Calculated properties

## Be₄ZrTi [Immm]
DFT (PBEsol) results
volume of the unit cell: 146.9 Å³
number of formula units Z: 2

## Ba₂SrCr₆O₁₅ [C2]
PBE+U results
unit cell volume: 603.4 Å³
number of atoms in the cell: 48